Calculated properties

Q: What does r²SCAN with HSE06 band edges give for N_O in BaAu2O4 (space group I41/a) (chemical potentials set by the host's decomposition products)?
A: The charge-state +1 formation energy (E_F at the VB maximum) is 3.00 eV, the charge-state 0 formation energy (E_F at the VB maximum) is 3.49 eV and the charge-state -1 formation energy (E_F at the VB maximum) is 5.93 eV.